Calculated properties

Formula; Space group; System; Method; Remark; Result; observed
Sr2TeI2; P-3m1; -; HSE06+D3; -; "unit-cell edge length a 4.757 Å; unit-cell parameter c 11.01 Å; ρ 4.286 g/cm3; average nearest-neighbor distance ⟨dNN⟩ 3.292 Å; shortest Sr–X distance (X in the first shell) 3.277 Å; longest Sr bond length in the first coordination shell 3.353 Å"; -
Au6MgPd; I4/mmm; -2.4% biaxial strain in the (001) plane; r2SCAN meta-GGA; doubtful: two programs disagree under PBEsol; "optical constant n at 589 nm 1.623; optical constant n at 193 nm 1.429"; -
Be2F8GaNa; C2/m; -; HSE06 hybrid DFT; -; "calculated minimum vertical gap between the valence and conduction bands 8.13 eV; calculated band gap in the presence of spin-orbit coupling 8.09 eV"; -
ordered Hg0.5Cd0.5S; R3m; -; r²SCAN+rVV10 and r²SCAN; -; "maximum longitudinal piezoelectric coefficient e33* 0.63 C m⁻²; piezoelectric coefficient d33 maximized over crystal orientation 14.2 pC/N; highest piezoelectric d constant for shear deformation 25.2 pC/N; magnitude of the hydrostatic piezoelectric strain constant 0.2 pC/N; maximum longitudinal piezoelectric voltage coefficient g33* 96.9 mV m/N; maximum thickness-mode electromechanical coupling coefficient k_t² 3.1 %"; -
1T-Se2V; -; -2% uniaxial strain along [0001]; rVV10; -; min. optical phonon freq. at Γ (imag. as negative) 136.8 cm-1; -
CuSi; Immm; -; DFT-LDA; -; "average DOS within approximately ±0.2 eV of the Fermi level 0.254 states/eV per atom; mean magnitude of the group velocity on the Fermi surface 8.646 10⁵ m/s"; -
zinc-blende BN; -; -; r2SCAN meta-GGA; -; "powder d_eff 2.09 pm/V; maximum SHG coefficient d for parallel pump and harmonic polarizations 2.85 pm/V; n 2.111; Miller δ 0.051 pm/V"; refractive index 2.117 (zincblende, nominally at 540-590 nm)
Co4IrNb; F-43m; neutral Va_Nb, 24-atom cell; vdW-DF-cx; -; "average DOS within approximately ±0.4 eV of the Fermi level 1.350 states/eV per atom; DOS spin polarization near EF -51.06 %; total spin magnetic moment of the cell 25.09 μB; maximum site-projected spin moment 1.543 μB"; -
SrSnxGe1−xO3 (x = 0.5)/sodium tantalate heterojunction (substrate: SrTiO3(001)); -; -; a dielectric-dependent hybrid with spin–orbit coupling; this method failed a lab check: barrier for electrons; ΔEc (second layer relative to the first layer) 0.754 eV; -
B2Nb3Ru5; P4/mbm; -; r2SCAN meta-GGA; -; "modulus of rigidity 159 GPa; Young's modulus (Y) 403 GPa"; -
GdO19Ta7; P-6c2; -; r2SCAN meta-GGA; -; "vibrational free energy at 50 K 70 meV/atom; vibrational free energy at 100 K 68 meV/atom; vibrational free energy at 200 K 58 meV/atom; vibrational free energy at 298 K 42 meV/atom; vibrational free energy at 600 K -45 meV/atom; vibrational free energy at 1000 K -215 meV/atom"; -
NaHg2O2I; P6222; -; r²SCAN shifted to the HSE06 gap; -; "calculated optical absorption onset relative to Eg 0.86 eV; threshold energy for direct absorption of 10 per micrometer 3.73 eV; optical absorption coefficient for vertical transitions at a wavelength of 589 nm 0.00 per μm; ideal solar cell efficiency for a 0.5 μm thick absorber with direct absorption only 2.5 %"; -
CoLa2Ru2; Immm; -; r2SCAN meta-GGA; -; "La 5d partial density of states at the Fermi level per eV per La atom 0.49; La 4f partial density of states at the Fermi level per eV per La atom 0.053; Co 3d partial density of states at the Fermi level per eV per Co atom 0.98; Ru 4d partial density of states at the Fermi level per eV per Ru atom 0.60"; -
CrNi2S4; Imma; -; r2SCAN meta-GGA; -; "Ni 3d partial density of states at the Fermi level per eV per Ni atom 0.57; Cr 3d partial density of states at the Fermi level per eV per Cr atom 0.25; S 3p partial density of states at the Fermi level per eV per S atom 0.25"; -
(1 1 0)-oriented O2RbSc surface; I-42d; 10.5 Å film; vdW-DF; -; E_vac − E_VBM 4.1 eV; -
HfMgS4Sc; Imma; -; r2SCAN meta-GGA; -; "colour parameter L* 45; redness (a*) -2; b* -11; C* value in CIELAB color space 11"; -
Mo2NbW5; I4/mmm; -; r2SCAN meta-GGA; -; bulk modulus 290 GPa; -
Nb3Si2; P4/mbm; (201) surface, ending in Si over Nb; r2SCAN meta-GGA; -; work function 4.5 eV; -
zinc selenide (100) (F-43m) covered by zinc gallium selenide (100) (I-4); -; -; r²SCAN+rVV10 with HSE06 band edges; -; "ΔEv (film relative to the substrate) -0.112 eV; ΔEc (film relative to the substrate) -0.0255 eV"; -
BaPdO3; C2/m; -; vdW-DF; -; enthalpy of formation -1.8 eV/atom; -
Ga5AlP5As; P3m1; -; SCAN; -; direction-averaged hole mass mh (harmonic mean) 0.258 m_e; -
F4GeK2; Cmcm; -; r2SCAN meta-GGA; -; "density-of-states mass of conduction electrons 2.1 m_e; effective DOS Nc (T = 300 K) 7.7e+19 per cm³; spacing of the two lowest CBs 1.34 eV; hole effective mass 1.2 m_e; density-of-states mass md* for holes 2.1 m_e; effective density of states at the valence band edge at 300 K 7.6e+19 per cm³"; -
FGaO; P41212; at 600 K; r2SCAN meta-GGA; -; "κL along a 2.9 W/(m K); κL along b 2.9 W/(m K); lattice thermal conductivity along the c axis 8.5 W/(m K)"; -
CuGaTe2; P3m1; -; r²SCAN with spin–orbit coupling; The undoped crystal's own electrons and holes change the coefficient by 10 μV/K or more up to 10²⁰ per cm³ at 300 K, up to 10²¹ at 600 K and up to 10²¹ at 900 K, and the second set's often at heavier doping and lower temperature too. Those values, of which some even have their sign reversed, hang on the overlap, and on giving electrons and holes the same relaxation time. r2SCAN can close a real gap; "intrinsic σ/τ at 300 K 23 ×10¹⁸ per Ω m s; intrinsic σ/τ at 600 K 31 ×10¹⁸ per Ω m s; intrinsic σ/τ at 900 K 39 ×10¹⁸ per Ω m s"; -
double perovskite Ba2InNbO6; -; -; r2SCAN meta-GGA; -; "Ba-projected mean phonon frequency 100 cm-1; In-projected mean phonon frequency 186 cm-1; Nb-projected mean phonon frequency 258 cm-1; O-projected mean phonon frequency 375 cm-1"; -
FrRuS2; Immm; -; HSE06 hybrid DFT; -; calculated minimum vertical gap between the valence and conduction bands 1.19 eV; -
CdGe2P4Zn; I-4; -; r2SCAN meta-GGA; -; conduction-band effective mass 0.26 m_e; -
C18H15AlCl3P; P-1; -; r²SCAN+rVV10; -; "distance to the convex hull 146 meV/atom; E_coh per atom 5.06 eV/atom; ρ 1.46 g/cm3"; -
B2H8LiRb; Cmc21; free holes; HSE06 with spin–orbit coupling; The holes are so heavy that they may hop rather than move in bands, which the calculation assumes; "absolute Seebeck coefficient S(T = 300 K) at doping level N = 1e+18 cm⁻³ 829 μV/K; absolute Seebeck coefficient S(T = 300 K) at doping level N = 1e+19 cm⁻³ 630 μV/K; absolute Seebeck coefficient S(T = 300 K) at doping level N = 1e+20 cm⁻³ 432 μV/K; absolute Seebeck coefficient S(T = 300 K) at doping level N = 1e+21 cm⁻³ 234 μV/K"; -
monoclinic Ba2BiO6Sb; -; Pb_Bi; r²SCAN with HSE06 band edges; -; "trap level Et − Ev (+/−) 1.01 eV; trap depth Ec − Et (+/−) 1.79 eV"; -
2H-Te2W; -; Nb_W, in the growth that favours it most; r²SCAN+rVV10 with HSE06 band edges; further charges may be stable; energy of defect formation with the Fermi level at the gap centre -0.14 eV; -
antiperovskite Ca3NTl; -; -; r2SCAN meta-GGA; -; "plasma frequency ωp 3.82 eV; Fermi-surface rms average of vF 4.90 ×10⁵ m/s; resistivity–mean free path product (ρλ) 17.1 ×10⁻¹⁶ Ω m²"; -